## Au2LiBr5 (space group P1)
r2SCAN+rVV10 results
energy above the ground-state hull: 90 meV/atom
atomization energy per atom: 2.56 eV/atom
crystallographic density Dx: 5.61 g/cm^3
ΔEf with SOC: -0.471 eV/atom

## TaTiBa2O6 (space group Fm-3m)
TPSS results
near-Fermi-level density of states (DOS, window half-width ≈ 0.2 eV): 0.228 states/eV per atom

## GaSe2 (space group P1), p-type transport
HSE06+SOC results
thermopower at 600 K for a doping level of 1e+18 cm⁻³: 670 uV/K
thermopower at 600 K for a doping level of 1e+19 cm⁻³: 472 uV/K
thermopower at 600 K for a doping level of 1e+20 cm⁻³: 277 uV/K
thermopower at 600 K for a doping level of 1e+21 cm⁻³: 104 uV/K

## Pt2PdP (space group Cmcm)
DFT (r2SCAN) results
Vzz at the P nucleus: 2.24 ×10²¹ V/m²
ηQ(P): 0.37

## manganese monogermanide (MnGe) (space group P6_3/mmc)
DFT (r2SCAN) results
Vzz at the Mn nucleus: -4.59 ×10²¹ V/m²
ηQ(Mn): 0.00
magnitude of the Mn quadrupole coupling constant: 36.6 MHz
Mn NQR frequency ν_NQR (highest line): 11.0 MHz
Vzz at the Ge nucleus: -1.77 ×10²¹ V/m²
ηQ(Ge): 0.06

## GaAuTe2 (space group I-42d)
hybrid DFT (HSE06) results
calculated VBM–CBM gap: 0.27 eV

## Al4PtRu3 (space group R-3m), +1.5% biaxial strain in the (0001) plane
BLYP results
remark: doubtful: the average over energy may be far from the value at the Fermi level itself, and can even change the other way
near-Fermi-level density of states (DOS, window half-width ≈ 0.2 eV): 0.337 states/eV per atom

## ordered MgSe0.5S0.5 (space group P3m1)
DFT (r2SCAN) results
square root of the per-axis mean-square displacement (MSD) of Mg at 0 K: 0.060 angstrom
square root of the per-axis mean-square displacement (MSD) of Se at 0 K: 0.046 angstrom
square root of the per-axis mean-square displacement (MSD) of S at 0 K: 0.055 angstrom

## PtVO4 (space group I41md), (110) surface, ending in 2 O over PtV, from the bulk band edges
hybrid DFT (HSE06) results
surface ionization potential (IP): 7.23 eV

## Fr3Cl2F (space group P-3m1)
r2SCAN+rVV10 shifted to the HSE06 gap results
direct optical absorption onset E_onset at 1 μm⁻¹: 5.82 eV
calculated absorption onset energy minus bandgap: 0.15 eV
direct optical absorption onset E_onset at 10 μm⁻¹: 6.66 eV
absorption coefficient at 589 nm from direct transitions: 0.00 per μm
theoretical maximum power conversion efficiency of a 0.5 μm thick solar cell from direct absorption: 0.0 %

## SnZn2Y2 (space group Cmmm)
DFT (r2SCAN) results
real part ε1 of the complex permittivity for 633 nm light: -0.33
Im(ε) at 633 nm: 20

## YAs on a GaAs(100) substrate
r2SCAN with HSE06 band edges results
remark: this method failed a lab check: a barrier's change between two contacts on one III–V crystal; this method failed a lab check: a barrier's change between two nitrides or other such compounds on Si or Ge
n-type barrier height: 1.10 eV
p-type barrier height: 0.12 eV

## Tl3Zn2PdF9 (space group P-3m1)
DFT (r2SCAN) results
Vzz at the Zn nucleus: 0.142 ×10²¹ V/m²
ηQ(Zn): 0.33
magnitude of the Zn quadrupole coupling constant: 0.420 MHz
Zn NQR frequency ν_NQR (highest line): 0.123 MHz

## Au3PdMg6 (space group P2_1/m)
DFT (r2SCAN) results
formation energy: -0.54 eV/atom

## TlAuNa4 (space group Fmmm)
DFT (r2SCAN) results
interband contribution to ε2 at 0.5 eV: 34
interband contribution to ε2 at 0.75 eV: 29
interband contribution to ε2 at 1 eV: 43
interband contribution to ε2 at 1.25 eV: 28
interband contribution to ε2 at 1.5 eV: 18
interband contribution to ε2 at 2 eV: 14

## Ta2K4S11 (space group P-1)
r2SCAN+rVV10 results
average volume of potassium atoms by Bader partitioning: 20.9 Å³
average volume of tantalum atoms by Bader partitioning: 12.0 Å³
average volume of sulfur atoms by Bader partitioning: 29.7 Å³

## amorphous Al40O60 (at.%), substitutional Au on the Al site (AuAl)
hybrid DFT (HSE06) results
remark: this method missed its lab check; a learned potential made the glass; only 3 of 6 sites gave a value; often inside a band
std. dev. over sites, vertical level vs. VBM, 0 → +1: 0.21 eV

## Ag3Y3La2 (space group Immm)
DFT (r2SCAN) results
lightness (L*): 82
CIELAB red-green coordinate a*: 2
b* value: 9
chroma (C*ab): 9

## ZrCrO4 (space group P2/c)
r2SCAN+U results
square root of the per-axis mean-square displacement (MSD) of Cr at 0 K: 0.036 angstrom
square root of the per-axis mean-square displacement (MSD) of Zr at 0 K: 0.033 angstrom
square root of the per-axis mean-square displacement (MSD) of O at 0 K: 0.052 angstrom

## CrPdLiO4 (space group Imma)
r2SCAN+U results
valence-band separation Ev1 − Ev2 within the VBM spin channel: 0.00 eV

## AlGaS3 (space group C2/m)
hybrid DFT (HSE06) results
calculated VBM–CBM gap: 2.91 eV

## AlTi2N (space group P4/nmm)
DFT (r2SCAN) results
calculated VBM–CBM gap: 0.00 eV
lab value: AlTi2N (MAX phase, P63/mmc): band gap = 0 eV (a metal, no gap)

## RbLa2NbO6 (space group C2/m)
hybrid DFT (HSE06) results
calculated minimum vertical gap between the valence and conduction bands: 5.29 eV
calculated fundamental gap including spin–orbit effects: 5.27 eV

## Cu7Pd (space group Fm-3m)
EAM (force field) results
Voigt–Reuss–Hill shear modulus: 35.22 GPa
Young's modulus E in the Hill approximation: 96.62 GPa
C11: 145.8 GPa
C12: 115.5 GPa
C44: 61.22 GPa
Hill-averaged Poisson ratio: 0.372